Q: What does r2SCAN give for Pm(CN₂)Cl (P2₁/m)?
A: The unit cell volume (10 atoms) is 150.9 Å³.

Q: What does PET-OMat-S (machine-learned potential) give for Si₂GeSn (P2/m)?
A: The unit cell volume is 198.0 Å³ and the number of formula units Z is 2.

Task: estimate the r2SCAN result for wurtzite InP (P63mc).
Answer: unit cell volume (Z = 2) 103.0 Å³

Task: estimate the r2SCAN result for Zn2BeO3 (Cc).
Answer: conventional cell volume (24 atoms) 236.2 Å³

Q: What does r2SCAN give for AmIn (P4/mmm)?
A: The unit cell volume is 58.56 Å³ and the number of atoms in the cell is 2.

Q: What does r2SCAN give for HfZr3Ni6 (Cm)?
A: The unit cell volume is 301.8 Å³, the number of atoms in the cell is 20 and the volume per atom is 15.09 Å³.

Q: What does r²SCAN+U give for Ba₂CoO₃ (C2/m)?
A: The conventional cell volume (Z = 4) is 423.4 Å³ and the volume per atom is 17.64 Å³.

Q: What does PBEsol give for MgCr₂O₄ (Fd3̄m)?
A: The cell volume V (56 atoms) is 570.6 Å³.

Q: What does r2SCAN give for HfZrGa₂ (I4̄m2) (remark: doubtful: the cell may not be fully relaxed)?
A: The unit-cell volume is 299.6 Å³ and the number of formula units Z is 4.

Task: estimate the r2SCAN result for VAl (Fd3̄m).
Answer: cell volume 230.6 Å³ and number of atoms in the cell 16

Q: What does HSE06+D3 give for WBSe₃ (R3m)?
A: The volume of the unit cell (hexagonal axes, Z = 6) is 525.0 Å³.

Task: estimate the r2SCAN result for Sr₄FeOS₄ (R3̄m).
Answer: cell volume V (hexagonal axes) 1437 Å³, number of atoms in the cell 60 and volume per atom 23.95 Å³

Task: estimate the GAM result for ordered W₀.₅Mo₀.₅Ge₂ (C2/m).
Answer: conventional cell volume (12 atoms) 175.9 Å³ and volume per atom 14.66 Å³

Q: What does SevenNet-l3i5 (machine-learned potential) give for ordered In₀.₅Al₀.₅As₀.₂₅Sb₀.₇₅ (Pmm2)?
A: The unit cell volume (8 atoms) is 250.9 Å³.

Q: What does GFN1-xTB (tight binding) give for Ti₄O₅ (I4/m)?
A: The unit cell volume is 179.3 Å³ and the number of formula units Z is 2.

Q: What does PBEsol give for Ba₄Ca₃MgGe₄ (Pm)?
A: The unit cell volume is 370.9 Å³ and the number of atoms in the cell is 12.